Simulation summary

Q: What does r2SCAN+U give for Tl2Ni2O5 in P4/mmm?
A: The unscreened intraband plasma energy is 3.69 eV, the minimum principal-axis bare plasma energy ħω_p,min is 0.97 eV, the α$_s$ (opaque sample) is 64 %, the visible light transmission (VLT) through a 10 nm film is 69 %, the hyperbolic bandwidth is 0.76 eV and the average interband ε₂ between 800 and 2500 nm is 3.7.

Task: estimate the r2SCAN result for intermetallic PuNiIr in #74.
Answer: unscreened intraband plasma energy 3.05 eV, minimum principal-axis bare plasma energy ħω_p,min 2.83 eV, lowest plasmon excitation energy 14.36 eV, quasi-static Q$_{LSPR}$ (−ε$_1$/ε$_2$) at 633 nm 0.32, α$_s$ (opaque sample) 37 % and visible light transmission (VLT) through a 10 nm film 20 %

Task: estimate the r2SCAN result for intermetallic BaPtIn$_4$ in #51.
Answer: unscreened intraband plasma energy 3.69 eV, minimum principal-axis bare plasma energy ħω_p,min 3.47 eV, lowest plasmon excitation energy 11.08 eV, quasi-static Q$_{LSPR}$ (−ε$_1$/ε$_2$) at 633 nm 0.23, α$_s$ (opaque sample) 37 % and visible light transmission (VLT) through a 10 nm film 19 %

Q: What does r2SCAN give for intermetallic La$_6$CoRu$_2$Au in #146?
A: The unscreened intraband plasma energy is 2.22 eV, the minimum principal-axis bare plasma energy ħω_p,min is 2.08 eV, the lowest plasmon excitation energy is 10.74 eV, the quasi-static Q$_{LSPR}$ (−ε$_1$/ε$_2$) at 633 nm is 0.05, the α$_s$ (opaque sample) is 42 % and the visible light transmission (VLT) through a 10 nm film is 21 %.

Q: What does r2SCAN give for intermetallic ScAl$_2$ in #65?
A: The unscreened intraband plasma energy is 4.19 eV, the minimum principal-axis bare plasma energy ħω_p,min is 3.40 eV, the lowest plasmon excitation energy is 15.08 eV, the quasi-static Q$_{LSPR}$ (−ε$_1$/ε$_2$) at 633 nm is 0.24, the α$_s$ (opaque sample) is 39 % and the visible light transmission (VLT) through a 10 nm film is 22 %.

Task: estimate the r2SCAN result for intermetallic BaYSn$_3$ in #63.
Answer: unscreened intraband plasma energy 2.65 eV, minimum principal-axis bare plasma energy ħω_p,min 1.96 eV, lowest plasmon excitation energy 11.67 eV, α$_s$ (opaque sample) 52 %, visible light transmission (VLT) through a 10 nm film 30 % and hyperbolic bandwidth 0.00 eV

Task: estimate the r2SCAN result for Hf4AuPN2 in P-6m2.
Answer: unscreened intraband plasma energy 3.42 eV, minimum principal-axis bare plasma energy ħω_p,min 2.08 eV, lowest plasmon excitation energy 15.69 eV, quasi-static Q$_{LSPR}$ (−ε$_1$/ε$_2$) at 633 nm 0.17, α$_s$ (opaque sample) 43 % and visible light transmission (VLT) through a 10 nm film 27 %

Task: estimate the r2SCAN result for La2Cu3GaSn4 in P-4m2.
Answer: unscreened intraband plasma energy 3.07 eV, minimum principal-axis bare plasma energy ħω_p,min 1.52 eV, lowest plasmon excitation energy 13.18 eV, quasi-static Q$_{LSPR}$ (−ε$_1$/ε$_2$) at 633 nm 0.08, α$_s$ (opaque sample) 39 % and visible light transmission (VLT) through a 10 nm film 20 %